{"compound": "Sr3Ga2Ge2", "space_group": "C2/m", "method": "r2SCAN meta-GGA", "D(EF) [per eV per atom]": 0.37}
{"compound": "Au4 Ca1 Sn3 Sr2", "space_group": "P-4m2", "method": "r2SCAN meta-GGA", "D(EF) [per eV per atom]": 0.45}
{"compound": "Ge2 Ir1 Pr1", "space_group": "Immm", "method": "r2SCAN meta-GGA", "D(EF) [per eV per atom]": 0.36}
{"compound": "La2 Mg1 Pd4 Sb3", "space_group": "P-4m2", "method": "r2SCAN meta-GGA", "D(EF) [per eV per atom]": 0.48}
{"compound": "Al1 Ga2 Mg5", "space_group": "P63/mmc", "method": "r2SCAN meta-GGA", "D(EF) [per eV per atom]": 0.27}
{"compound": "Al2 La3 Sn4", "space_group": "C2/m", "method": "r2SCAN meta-GGA", "D(EF) [per eV per atom]": 0.52}
{"compound": "Ba6Pt2S", "space_group": "R-3", "method": "r2SCAN meta-GGA", "D(EF) [per eV per atom]": 0.78}
{"compound": "ordered TiPdIn0.5Al0.5", "space_group": "P-6m2", "method": "r2SCAN meta-GGA", "D(EF) [per eV per atom]": 0.65}
{"compound": "In3 Mg2 Zn2", "space_group": "Cmmm", "method": "r2SCAN meta-GGA", "D(EF) [per eV per atom]": 0.35}
{"compound": "MnAg2Au", "space_group": "I4/mmm", "method": "r2SCAN meta-GGA", "D(EF) [per eV per atom]": 0.31}
{"compound": "Ca7 Co4 Sn13", "space_group": "P4/m", "method": "r2SCAN meta-GGA", "D(EF) [per eV per atom]": 0.47}
{"compound": "Al2 B1 Fe2 Y1", "space_group": "P4/mmm", "method": "r2SCAN meta-GGA", "D(EF) [per eV per atom]": 0.49}
{"compound": "La1 Si3 Ta1", "space_group": "P63/mmc", "method": "r2SCAN meta-GGA", "D(EF) [per eV per atom]": 0.48}
{"compound": "Al2 Cu1 Zr8", "space_group": "P4/mmm", "method": "r2SCAN meta-GGA", "D(EF) [per eV per atom]": 0.67}
{"compound": "Al9 Ir3 Sc2", "space_group": "C2/c", "method": "r2SCAN meta-GGA", "D(EF) [per eV per atom]": 0.33}
{"compound": "Ba2 In2 Sr1", "space_group": "P4/mbm", "method": "r2SCAN meta-GGA", "D(EF) [per eV per atom]": 0.87}
{"compound": "Co1 Sc3 Sn2", "space_group": "Pnma", "method": "r2SCAN meta-GGA", "D(EF) [per eV per atom]": 0.41}
{"compound": "In1 La2 Rh1 Zn1", "space_group": "P21/m", "method": "r2SCAN meta-GGA", "D(EF) [per eV per atom]": 0.47}
{"compound": "Al8 Ir1 Pd2", "space_group": "C2/m", "method": "r2SCAN meta-GGA", "D(EF) [per eV per atom]": 0.23}
{"compound": "YbRuRhGe2", "space_group": "I-4m2", "method": "r2SCAN meta-GGA", "D(EF) [per eV per atom]": 0.81}
{"compound": "Ca2RhAg", "space_group": "P4/mmm", "method": "r2SCAN meta-GGA", "D(EF) [per eV per atom]": 0.26}
{"compound": "In3 Ir2 Mg3 Pd1", "space_group": "P-62m", "method": "r2SCAN meta-GGA", "D(EF) [per eV per atom]": 0.36}
{"compound": "ScHf2Co3", "space_group": "P4/mmm", "method": "r2SCAN meta-GGA", "D(EF) [per eV per atom]": 0.36}
{"compound": "B1 Pd1 V1", "space_group": "Cmcm", "method": "r2SCAN meta-GGA", "D(EF) [per eV per atom]": 0.66}